Simulation summary

1. BiGaCrO$_{5}$ (space group C2/c, monoclinic): r2SCAN+U nearest-neighbour Ga–O distance 1.83 Å, nearest-neighbour Cr–O distance 1.85 Å, nearest-neighbour Bi–O distance 2.39 Å
2. Ag$_{3}$AuF$_{12}$ (space group P$\bar{1}$, triclinic): r²SCAN nearest-neighbour Au–F distance 1.91 Å, nearest-neighbour Ag–F distance 1.93 Å